* ordered PbZr0.8Ti0.2O3 (Cm, no. 8), nitrogen substitutional on oxygen, Wyckoff position 2a at (0.4, 0, 0.42), chemical potentials most favourable to the defect: r2SCAN with HSE06 band edges formation energy E_f of the defect with charge +3 for a Fermi level at the top of the valence band -0.01 eV, formation energy E_f of the defect with charge +2 for a Fermi level at the top of the valence band 1.17 eV, formation energy E_f of the defect with charge 0 for a Fermi level at the top of the valence band 3.59 eV, formation energy E_f of the defect with charge -1 for a Fermi level at the top of the valence band 4.84 eV
* CaLaAg2 (P4/mmm): r2SCAN ε2 at 0.5 eV excluding the intraband (Drude) term 59, ε2 at 0.75 eV excluding the intraband (Drude) term 29, ε2 at 1 eV excluding the intraband (Drude) term 18, ε2 at 1.25 eV excluding the intraband (Drude) term 15, ε2 at 1.5 eV excluding the intraband (Drude) term 8.6, ε2 at 2 eV excluding the intraband (Drude) term 9.6
* ReCa3H7 (P63/mmc, no. 194): r2SCAN E(VB) − E(VB−1) 0.00 eV
* Ba2Zn3Ga4Ge (P-4m2): r2SCAN N_5d(EF) of Ba in states/(eV·Ba atom) 0.40, N_3d(EF) of Zn in states/(eV·Zn atom) 0.011, N_4s(EF) of Ga in states/(eV·Ga atom) 0.038, N_4p(EF) of Ga in states/(eV·Ga atom) 0.43, N_4s(EF) of Ge in states/(eV·Ge atom) 0.056, N_4p(EF) of Ge in states/(eV·Ge atom) 0.21
* TaLaGe, (100) slab, roughly 8 angstroms thick, using the ordered phase's crystallographic axes, outermost lanthanum atoms replaced by yttrium: HISS calculated VBM–CBM gap 0.0 eV
* InIr2Mg3La3 (P-62m, no. 189): r2SCAN Vzz at the La nucleus -9.06 ×10²¹ V/m², La quadrupolar coupling constant CQ (absolute value) 45.1 MHz, highest pure quadrupole resonance frequency of lanthanum 9.65 MHz, Vzz at the Mg nucleus -0.35 ×10²¹ V/m², asymmetry parameter of the electric field gradient at Mg 0.50
* GaSeBr (Pmn21, no. 31): r2SCAN+rVV10 shifted to the HSE06 gap zero-frequency electronic refractive index 2.25, ε∞ 5.08, RI at 589 nm 2.36, double refraction at long wavelengths 0.041, birefringence at 589 nm 0.062, νd 15
* Ir7Ti2 (Fmmm, no. 69): SevenNet-l3i5 (machine-learned potential) cell volume per atom 16 A^3/atom
* C2H6SeSCl2 (P21, no. 4): r2SCAN+rVV10 a-axis hole effective mass 5.1 m₀, hole mass along the b-axis 6.2 m₀, out-of-plane hole effective mass (⊥ ab) 10 m₀
* kappa-phase CoMo4Zr9: r2SCAN bulk modulus B0 135 GPa
* ZnGeTeO6 (P42nm, no. 102): r2SCAN calculated smallest direct band-gap energy Eg,dir 1.50 eV
* Pcca BiGaO3(010) on P63/mmc K3P(10-10): r2SCAN+rVV10 interface separation energy 1.16 J m⁻², shortest nearest-neighbor distance across the interface 2.54 Å, interface dipole potential 0.60 eV
* V3B2 (100)/palladium(II) selenide (001) interface: r2SCAN+rVV10 (remark: this method failed a lab check: work of separation) interface separation energy 3.77 J m⁻²
* RuS3Cl8 (P-1, no. 2): r2SCAN+rVV10 E(VB) − E(VB−1) 0.02 eV
* GeS2 (I41/amd, no. 141): vdW-DF3-opt1 lowest optical phonon frequency at Γ (imaginary shown as negative) -213.5 1/cm
* (110)-oriented Ti2ZnSrO6 surface (C2/c, no. 15), O-terminated, with Sr beneath, from the bulk band edges: HSE06 VBM depth below vacuum 7.0 eV
* AgSc2 (Cmcm, no. 63): r2SCAN cell volume per atom 22 A^3/atom
* F-terminated diamond (110)/scandium diboride interface: r2SCAN with HSE06 band edges (remark: this method failed its lab check) φBn 1.40 eV, φBp 3.90 eV
* C8H2Cu2O6 (R-3): HSE06 calculated VBM–CBM gap 2.5 eV
* PdSr3Ba (Pm-3m, no. 221): r2SCAN unscreened Drude plasma frequency ħω_p 2.65 eV, ħω of the lowest plasmon 4.94 eV, above-plasmon transparency window width 0.00 eV, −ε′/ε″ (633 nm) 0.42, solar absorptance of an opaque sample 43 %, fraction of daylight transmitted by a 10-nm-thick film 48 %
* zinc-blende SiGe (F-43m), vacancy of Si next to interstitial F, an ordered alloy: r2SCAN (remark: v_Si–F_i(-1) can rearrange into a lower defect; v_Si–F_i(-2) can rearrange into a lower defect) trap level Et − Ev (-/2-) 0.82 eV
* Hf3Zr3FeTe2 (P-62m): r2SCAN ΔEf -0.5 eV/atom
* Cr3N2 (R-3c, no. 167): r2SCAN + SOC spin magnetization 0.51 T
* AlBiF6 (R-3, no. 148), pressurized to 8 GPa: r2SCAN cell volume per atom 12 A^3/atom